Calculated properties

We ran PBEsol on BaSrS3 (space group I41md) and found that its unit cell volume is 525.6 Å³, its number of atoms in the cell is 20 and its volume per atom is 26.28 Å³.

We ran r2SCAN on Ru4Pd2Ni2Si7Ge (space group Cm) and found that its unit cell volume is 434.3 Å³ and its number of formula units Z is 2.

When Ba2SnP2 (space group P21/c) is calculated with r2SCAN, the cell volume is 641.2 Å³ and the number of atoms in the cell is 20.

When Rb2NaFeO3 (space group Cmme) is calculated with r2SCAN+U, the cell volume V is 486.4 Å³ and the number of formula units Z is 4.

When Cu2BeSiSe4 (space group I-42m) is calculated with r2SCAN, the cell volume is 315.4 Å³, the number of atoms in the cell is 16 and the volume per atom is 19.71 Å³.

We ran r2SCAN+rVV10 on KBiCuCl5 (space group C2/c) and found that its cell volume V is 898.6 Å³ and its number of atoms in the cell is 32.

We ran HSE06 on TiOs2Ge (space group Fm-3m) and found that its volume of the conventional unit cell (16 atoms) is 223.0 Å³.

We ran PBE+D3(BJ) on silicon diselenide (SiSe2) (space group Pa-3) and found that its unit cell volume (12 atoms) is 229.1 Å³.

When KBi2CuS4 (space group Cmc21) is calculated with r2SCAN+rVV10, the conventional cell volume (Z = 4) is 773.1 Å³.

We ran r2SCAN on GdAu2 (space group I4/mmm) and found that its volume of the unit cell (6 atoms) is 128.6 Å³ and its volume per atom is 21.43 Å³.

We ran r2SCAN on Na4ZnNiO3 (space group P4/mmm) and found that its unit-cell volume is 135.3 Å³ and its number of atoms in the cell is 9.

When Ti3SiGe4 (space group P3m1) is calculated with PBEsol, the cell volume V (Z = 1) is 189.4 Å³.

We ran r2SCAN+rVV10 on MoSi6PSe8S8 (space group P1) and found that its volume of the unit cell (24 atoms) is 611.5 Å³.

We ran r2SCAN on VMn2As (space group Fm-3m) and found that its unit cell volume (16 atoms) is 183.1 Å³.

We ran PBEsol on MgGeN2 (space group R3m) and found that its cell volume V (hexagonal axes, Z = 3) is 144.4 Å³.

We ran r2SCAN on CuSi3 (space group R-3m) and found that its volume of the conventional unit cell (hexagonal axes) is 427.2 Å³ and its number of formula units Z is 6.

We ran r2SCAN+SOC on YCuInAl4 (space group P4/mmm) and found that its unit cell volume (Z = 1) is 131.8 Å³.

When Cs2CeI6 (space group Fm-3m) is calculated with MS-B86bl, the cell volume is 2065 Å³ and the number of atoms in the cell is 36.

We ran MS0 on Pt3Rh (space group Pm-3m) and found that its volume of the conventional unit cell is 57.67 Å³, its number of atoms in the cell is 4 and its volume per atom is 14.42 Å³.

When LiCr3Co2O8 (space group R3m) is calculated with PBE+U, the unit-cell volume (hexagonal axes, 42 atoms) is 431.3 Å³.

We ran HSE06 on Pb2SrCaTe4 (space group P2/m) and found that its cell volume V is 280.5 Å³ and its number of formula units Z is 1.

We ran r2SCAN+rVV10 on strontium perrhenate (SrRe2O8) (space group P-3m1) and found that its volume of the unit cell (11 atoms) is 180.8 Å³.

When Mo2IrCo (space group I4/mmm) is calculated with PET-OMat-S (machine-learned potential), the unit-cell volume is 112.0 Å³ and the number of formula units Z is 2.

We ran HSE06+D3 on C2N4O4S3 (space group C2/c) and found that its unit-cell volume (Z = 4) is 818.0 Å³.

We ran HSE06 on Li2Al (space group Cmmm) and found that its cell volume V is 195.2 Å³ and its number of atoms in the cell is 12.

When ZrHfS3Te (space group P3m1) is calculated with LDA, the unit cell volume (6 atoms) is 138.7 Å³.

We ran PBE+U on Eu6Ir6P17 (space group I-43m) and found that its cell volume V (Z = 2) is 1173 Å³.

We ran LDA on CSi3O8 (space group Fmm2) and found that its unit-cell volume is 730.3 Å³ and its number of atoms in the cell is 48.

When ScCu2GaO4 (space group P-3m1) is calculated with WC, the unit cell volume is 94.74 Å³ and the number of atoms in the cell is 8.

We ran PBEsol on MgZrCu4 (space group F-43m) and found that its conventional cell volume is 339.3 Å³ and its number of atoms in the cell is 24.

We ran PET-OMAD-S+D3(BJ) (machine-learned potential) on Janus SnSSe (space group P3m1) and found that its unit cell volume (Z = 1) is 66.80 Å³ and its volume per atom is 22.27 Å³.

We ran MACE-MPA-0 (machine-learned potential) on LaY (space group P-6m2) and found that its unit cell volume is 70.33 Å³ and its number of formula units Z is 1.